Crystal	Space group	Theory	Result
Zn₂MgAc	Fm3̄m, no. 225	r2SCAN meta-GGA	density 6.56 g/cm3; E_coh 2.28 eV/atom; D(E_F) 0.43 per eV per atom
ordered Sb₂Te₁.₅Se₁.₅	Cm, no. 8	rev-vdW-DF2	volume 30.7 Å3/atom